Calculated properties

## LaScZn (P4/nmm)
r2SCAN meta-GGA results
EFG Vzz (La): 2.92 ×10²¹ V/m²
EFG asymmetry (La): 0.00
absolute value of eQV_zz/h at the lanthanum nucleus: 14.6 MHz
frequency of the uppermost La NQR line: 3.12 MHz
EFG Vzz (Sc): 1.28 ×10²¹ V/m²
EFG asymmetry (Sc): 0.00